With r2SCAN+rVV10, we obtain for bcc Na(100) deposited on MAX-phase Ti2GaN(10-11), lattice match 4 a work of interfacial separation of 0.988 J/m², a shortest nearest-neighbor distance across the interface of 2.37 Å and a contact potential difference V_CPD of -1.73 eV.
Calculations on Ra2PaAs3 [C2/m] with r2SCAN+rVV10 yield a barycentre of the filled part of the As 4p band referenced to the valence band edge Ev of -1.29 eV.